Calculated properties

compound; space group; theory; remark; result
Cu3KTe3; #11; HSE; -; "volume of the unit cell 402.9 Å³; number of atoms in the cell 14"
CaF2; Fm-3m; GGA-PBEsol; -; volume of the unit cell (Z = 4) 159.1 Å³
Sn2Pb3Se5; #139; vdW-DF2; -; volume of the unit cell (Z = 2) 644.8 Å³
In2B3AlAs6; Cm; DFT-LDA; -; "volume of the unit cell (Z = 2) 450.7 Å³; volume per atom 18.78 Å³"
Ge2SbScTe5; P3m1; rev-vdW-DF2; -; "volume of the unit cell 262.1 Å³; number of atoms in the cell 9; volume per atom 29.13 Å³"
AlNbO4 (aluminium niobate); #115; DFT-LDA; -; volume of the unit cell (6 atoms) 57.83 Å³
NiAl3O8H4; #4; r2SCAN+U; -; "volume of the unit cell 238.4 Å³; number of atoms in the cell 32"
Co2PtAl4; Imm2; r²SCAN; -; "volume of the unit cell 185.0 Å³; number of atoms in the cell 14; volume per atom 13.21 Å³"
ReScRa2O6; #225; r²SCAN; -; volume of the unit cell (Z = 4) 564.4 Å³
ilmenite CdSnO3; R-3; GGA-PBEsol; -; "volume of the unit cell (hexagonal axes, Z = 6) 391.8 Å³; volume per atom 13.06 Å³"
SnLiMg; #216; SCAN; -; volume of the unit cell (12 atoms) 259.7 Å³
GeTe2; I-42d; WC; -; "volume of the unit cell (12 atoms) 379.3 Å³; volume per atom 31.61 Å³"
Sb2TeS2; #62; r2SCAN+rVV10; -; "volume of the unit cell (Z = 4) 586.8 Å³; volume per atom 29.34 Å³"
Zn2Cs4TeS3; #26; HSEsol; -; "volume of the unit cell 669.6 Å³; number of formula units Z 2"
Zn4CdMgTe6; #8; MACE-MPA-0 (machine-learned potential); -; volume of the unit cell (Z = 2) 762.1 Å³
B2 ScIr; Pm-3m; B3LYP; -; "volume of the unit cell 34.06 Å³; number of formula units Z 1"
HfMgN2; #156; DFT-LDA; -; "volume of the unit cell 47.95 Å³; number of formula units Z 1"
SnCu2Ag; #59; GGA-PBE; -; "volume of the unit cell (8 atoms) 130.6 Å³; volume per atom 16.33 Å³"
Mg2TiO4 (dimagnesium titanate); #74; GGA-PBEsol; -; "volume of the unit cell 599.2 Å³; number of formula units Z 8; volume per atom 10.70 Å³"
Heusler MnCo2Ge; -; GGA-PBEsol; -; volume of the unit cell (16 atoms) 182.1 Å³
NiPtSi; #216; DFT-LDA; -; volume of the unit cell (12 atoms) 162.1 Å³
scheelite-type zirconium orthogermanate; -; GGA-PBEsol; -; volume of the unit cell (24 atoms) 249.6 Å³
CoCrGe; #194; HISS; doubtful: it relaxed to a cell whose proportions differ from the given one's by over 8%; "volume of the unit cell 83.59 Å³; number of atoms in the cell 6"
ZrTe2 (zirconium(IV) telluride); #11; HSE; -; "volume of the unit cell 174.6 Å³; number of formula units Z 2; volume per atom 29.09 Å³"
La4SbBi3; #221; PET-OMAD-S+D3(BJ) (machine-learned potential); -; volume of the unit cell (8 atoms) 269.3 Å³
AuRu2Mn6; #139; r²SCAN; -; "volume of the unit cell 258.7 Å³; number of formula units Z 2; volume per atom 14.37 Å³"
YNbO4 (yttrium orthoniobate); #141; PET-MAD-S 1.6+D3(BJ) (machine-learned potential); -; "volume of the unit cell (Z = 4) 346.4 Å³; volume per atom 14.43 Å³"
AgCuCa2; #38; r²SCAN; -; "volume of the unit cell 202.2 Å³; number of atoms in the cell 8"
Hg2Cu10Sb4S13; #121; GGA-PBEsol; -; "volume of the unit cell (58 atoms) 1127 Å³; volume per atom 19.43 Å³"
NbMg3O4; #217; r²SCAN; -; "volume of the unit cell 629.1 Å³; number of formula units Z 8"
full-Heusler BiTlLi2; -; r2SCAN+rVV10; -; volume of the unit cell (Z = 4) 358.4 Å³
vacancy-ordered double perovskite cesium hexabromoplatinate(IV); -; r²SCAN; -; "volume of the unit cell 1262 Å³; number of atoms in the cell 36; volume per atom 35.05 Å³"